First-principles data

At the DFT-r2SCAN level, WPd12Ga3 [P4/mmm] shows a worst-axis resistivity scaling figure of merit ρ0 × λ of 48.2 ×10⁻¹⁶ Ω m².
According to DFT-r2SCAN, Ta6Mo5Pd [Immm] has a mean atoms-in-molecules (AIM) basin volume for Ta of 15.3 Å³, a mean atoms-in-molecules (AIM) basin volume for Mo of 17.7 Å³ and a mean atoms-in-molecules (AIM) basin volume for Pd of 19.1 Å³.
At the DFT-HSE06 level, interstitial fluorine segregated at the NiSi(001)/Si(001) interface (sheet concentration of 1.12×10¹⁴ atoms/cm²) (remark: another sort of site lies lower; a nearly equal site gives another shift; an idealized interface; the same calculation in r2SCAN failed its lab check) shows an electron SBH of 0.92 eV and a valence-band Schottky barrier of 0.23 eV.
At the vdW-DF-cx level, NbNi6Ga [P-6m2] shows a density of states within about 0.2 eV of the Fermi energy of 0.470 states/eV per atom.
According to DFT-r2SCAN, Y6Mg23 [Fm-3m] has a reflectivity for light of wavelength 450 nm of 69 %, a reflectivity for light of wavelength 550 nm of 69 %, a reflectivity for light of wavelength 633 nm of 63 % and a reflectivity for light of wavelength 650 nm of 63 %.
According to Boltzmann equation in r²SCAN+rVV10, Ca6HfO8 [Fm-3m] has an off-diagonal fraction κOD/κL at 300 K (BTE, r2SCAN) of 4.20 %, a r2SCAN Boltzmann-transport lattice thermal conductivity anisotropy (highest/lowest direction) at 300 K of 1.00, a lattice thermal conductivity along the least conductive direction at 300 K (dispersion-corrected r2SCAN) of 8.48 W/mK, an average phonon linewidth-to-frequency ratio at 300 K from the Boltzmann transport equation with r2SCAN of 1.65 % and a directionally averaged lattice thermal conductivity κL at 300 K from the r2SCAN phonon BTE of 8.48 W/mK.
According to DFT-r2SCAN, Sr2ZnIn4Ga3 [P-4m2] has a formation energy from the elements of -0.41 eV/atom.
According to DFT-r2SCAN, CaCuGaGe2 [I-4m2] has a real part of the dielectric constant at a wavelength of 633 nm of 8.3 and an imaginary relative permittivity (2nk) at 633 nm of 21.
At the DFT-r2SCAN level, LaAmS3 [Pnma] shows a μ_Am of 5.88 Bohr magnetons.
According to DFT-r2SCAN, Sr2H3Br [P-3m1] has an atomic volume of 18.1 Å3/atom.
According to r²SCAN+rVV10, KIBrF [R3m] has a principal EFG component Vzz at the K site of 1.70 ×10²¹ V/m², an EFG asymmetry parameter η at the K site of 0.00, a magnitude of the K quadrupole coupling constant of 2.48 MHz, a highest K NQR frequency of 1.24 MHz, a principal EFG component Vzz at the I site of 187 ×10²¹ V/m² and an EFG asymmetry parameter η at the I site of 0.00.
According to r²SCAN with spin–orbit coupling, holes in SbAsO4 [P2_1/m] has a thermoelectric power (TEP) at 300 K with doping of 1e+18 per cubic centimetre of 641 uV/K, a thermoelectric power (TEP) at 300 K with doping of 1e+19 per cubic centimetre of 443 uV/K, a thermoelectric power (TEP) at 300 K with doping of 1e+20 per cubic centimetre of 255 uV/K and a thermoelectric power (TEP) at 300 K with doping of 1e+21 per cubic centimetre of 100 uV/K.
At the r²SCAN+rVV10 level, AuTe2S [P-1] (at 300 K) shows a median group velocity vg of the heat carriers in the most thermally resistive direction of 0.62 km/s and a median τ of heat-carrying phonons along the direction of lowest κ of 9.1 ps.
According to HSE06+D3, Tl2BaTe2 [R-3m] (temperature: 300) has a HSE06 BTE lattice thermal conductivity κL in the best-conducting direction at 300 K of 1.01 W/mK, an average lattice thermal conductivity without isotope scattering at 300 K from the Boltzmann transport equation using HSE06 of 0.92 W/mK, a four-phonon scattering fraction for heat-carrying phonons at 300 K (BTE, HSE06) of 11.0 %, a phonon MFP at 50% of cumulative κL at 300 K from the HSE06 Boltzmann transport equation of 8.4 nm, a HSE06 lattice thermal conductivity in the a direction at 300 K from the phonon BTE of 0.87 W/mK and a κL along b at 300 K (BTE, HSE06) of 0.87 W/mK.
At the r²SCAN+D4 level, Cu2GaAlO4 [P-6m2] shows an atomic volume of 10.3 Å3/atom.
At the DFT-HSE06 level, Fe2Co5Ni [I4/mmm] (-3% uniaxial strain along [001], other dimensions held) shows a calculated electronic band gap of 0.00 eV.
According to r²SCAN+rVV10, glassy Si31.3Ba3.1O65.6 (remark: a learned potential made the glass) has an electronic dielectric constant εel of 2.28 and a relative permittivity εr (static) of 5.20.
According to PET-OMAD-S (machine-learned potential), RuRh3 [Pmmm] has a formation energy from the elements of 0.03 eV/atom.
At the DFT-r2SCAN level, FeNiRh2 [I4/mmm] shows an atomic volume of 12.7 Å3/atom.
According to DFT-r2SCAN, Ni3PtAl4 [P4/mmm] has an orbital-resolved DOS at EF for Ni 3d (eV⁻¹ per Ni atom) of 0.44, an orbital-resolved DOS at EF for Pt 5d (eV⁻¹ per Pt atom) of 0.40 and an orbital-resolved DOS at EF for Al 3p (eV⁻¹ per Al atom) of 0.24.
At the DFT-r2SCAN level, Sc10Al3Sb3 [P-62m] shows a logarithmic volume derivative of the magnetic moment of 7.17 and a bulk modulus (K) of 75.8 GPa.
According to DFT-r2SCAN, Nb14MoGa [P4/mmm] has a L* of 82, an a* of 4, a CIELAB b* of 4 and a chroma C* of 6.
According to DFT-r2SCAN, Zr2TaZn [Pmmm] has a width of the hyperbolic region of 0.00 eV and a mean imaginary dielectric constant ε₂ due to interband transitions at wavelengths of 800 to 2500 nm of 38.
At the rVV10 level, A15 Zr3Au shows a formation energy from the elements of -0.32 eV/atom.
According to DFT-HSE06, BaCa3Te4 [Cmmm] has a calculated lowest direct band-gap energy E_dir of 2.276 eV, a Voigt–Reuss–Hill shear modulus of 22.47 GPa, a Young's modulus (Voigt–Reuss–Hill average) of 55.96 GPa, a Poisson's ratio (Voigt–Reuss–Hill average) of 0.245, a polycrystalline longitudinal elastic wave velocity vl of 3.839 km/s and a transverse elastic wave velocity in the polycrystal of 2.230 km/s.
According to DFT-r2SCAN, CsRbGeBr4 [I4mm] has a formation energy from the elements of -1.54 eV/atom.
At the optB88-vdW level, HfPtS3Se [Cm] shows an atomic volume of 22.2 Å3/atom.
At the DFT-r2SCAN level, La21Mn8Sn7C12 [Fm-3m] shows a density of states at the Fermi level of 0.70 per eV per atom.
According to SG4, Na2KPS4 [I-42m] (keeping the Na2TlPS4 lattice) has a lowest zone-center optical phonon frequency (negative if imaginary) of 58.14 cm^-1, an ε∞ (isotropic average) of 3.701, a direction-averaged n(0) of 1.924 and a refractive index difference ne − no of -0.003.
At the DFT-r2SCAN level, the interface between V3B2 and AlGaN2(000-1) shows an interfacial energy per unit area (γ_int) of 1.77 J m⁻².
At the DFT-HSE06 level, TiNi2Pt2 [C2/m] shows an incompressibility of 229 GPa.
At the DFT (LDA) level, LaCu2Al3 [P6/mmm] shows a formation energy from the elements of -0.45 eV/atom.